monoclinic ordered SnSe<sub>0.25</sub>S<sub>0.75</sub> in Pm by r2SCAN+rVV10 => isochoric heat capacity C<sub>V</sub> at T = 50 K 20.6 J/(mol K), isochoric heat capacity C<sub>V</sub> at T = 100 K 35.4 J/(mol K), isochoric heat capacity C<sub>V</sub> at T = 200 K 45.2 J/(mol K), isochoric heat capacity C<sub>V</sub> at T = 298 K 47.6 J/(mol K), isochoric heat capacity C<sub>V</sub> at T = 600 K 49.4 J/(mol K), isochoric heat capacity C<sub>V</sub> at T = 1000 K 49.6 J/(mol K)